compound & symmetry & theory & result \\
\hline
rubidium dichromate (Rb2Cr2O7) & No. 15 & LDA & cell volume (Z = 4) 706.6 Å³; volume per atom 16.06 Å³ \\
ZrAu2In & Pmmm & r²SCAN & unit cell volume 79.09 Å³; number of formula units Z 1 \\
PbGeS3 & No. 14 & r²SCAN & cell volume 543.6 Å³; number of formula units Z 4; volume per atom 27.18 Å³ \\
Cu15Sn16I & No. 166 & r2SCAN+rVV10 & unit-cell volume (hexagonal axes, 96 atoms) 1856 Å³ \\
VO2F & Pnma & r2SCAN+rVV10 & unit-cell volume 188.0 Å³; number of formula units Z 4 \\
InGaPSb & Pmm2 & r²SCAN & cell volume 216.9 Å³; number of formula units Z 2 \\
Sr6Bi2AsP & P21/c & r2SCAN+rVV10 & volume of the conventional unit cell 750.6 Å³; number of formula units Z 2; volume per atom 37.53 Å³ \\
Sc2Ga2Al & No. 43 & r²SCAN & unit cell volume 743.2 Å³; number of atoms in the cell 40 \\
Pd6Au4MgAl & No. 38 & r²SCAN & cell volume V 378.5 Å³; number of atoms in the cell 24 \\
Sn2GeSi & No. 160 & PET-OMat-S+D3(BJ) (machine-learned potential) & cell volume V (hexagonal axes) 336.3 Å³; number of formula units Z 3 \\
Ga5BAs6 & No. 156 & SevenNet-l3i5 (machine-learned potential) & cell volume V 264.7 Å³; number of atoms in the cell 12 \\
Mg3Co4Si4 & No. 217 & PBEsol & cell volume (Z = 2) 319.2 Å³ \\